Calculations on Zn2HgSTe2 (P3m1, no. 156) with r²SCAN yield a unit-cell volume (6 atoms) of 166.2 Å³.

Calculations on YSbTe (P4/nmm, no. 129) with r2SCAN+rVV10 yield a unit cell volume (6 atoms) of 167.6 Å³.

With r2SCAN+rVV10, we obtain for MoSe3 (P21, no. 4) a volume of the unit cell (Z = 16) of 1500 Å³.

With HSE, we obtain for K2SnSe3 (P-1, no. 2) a cell volume V of 418.9 Å³ and a number of formula units Z of 2.

With r²SCAN, we obtain for LaMg3N3 (P-6m2) a conventional cell volume of 93.45 Å³ and a number of formula units Z of 1.

With MACE-MPA-0 (machine-learned potential), we obtain for Ti2MnIn (P4/mmm, no. 123) (remark: doubtful: it relaxed to a cell whose proportions differ from the given one's by over 8%) a cell volume (Z = 1) of 64.59 Å³ and a volume per atom of 16.15 Å³.

Calculations on Ta2TiMoSi4 (Pmm2, no. 25) with r2SCAN+SOC yield a conventional cell volume of 122.3 Å³ and a number of atoms in the cell of 8.

Calculations on chalcopyrite ZnGeAs2 with PBEsol+D3(BJ) yield a cell volume V of 347.9 Å³ and a number of atoms in the cell of 16.

With r²SCAN, we obtain for Ru3Rh7 (C2/m, no. 12) a unit cell volume of 273.0 Å³ and a number of atoms in the cell of 20.

With GGA-PBE, we obtain for Cu2PbO2 (C2/c, no. 15) a unit cell volume of 315.6 Å³, a number of atoms in the cell of 20 and a volume per atom of 15.78 Å³.

Calculations on Zn4Se2STe (Pm, no. 6) with r2SCAN+rVV10 yield a cell volume of 184.1 Å³, a number of formula units Z of 1 and a volume per atom of 23.01 Å³.

With AM05, we obtain for 2H-MoSe2 (remark: it relaxed far from the starting structure) a volume of the unit cell (Z = 2) of 218.2 Å³.

With r²SCAN, we obtain for CsCu4As2 (R-3m, no. 166) a cell volume (hexagonal axes, Z = 3) of 408.9 Å³ and a volume per atom of 19.47 Å³.

With optB86b-vdW, we obtain for Be2PdBr6 (C2/m) a unit-cell volume of 488.2 Å³ and a number of atoms in the cell of 18.

Calculations on Na3F2Cl (C2/m, no. 12) with PET-MAD-S 1.6 (machine-learned potential) yield a conventional cell volume of 370.4 Å³ and a number of formula units Z of 4.

With r²SCAN, we obtain for Heusler HfAu2In a unit cell volume of 305.7 Å³, a number of formula units Z of 4 and a volume per atom of 19.11 Å³.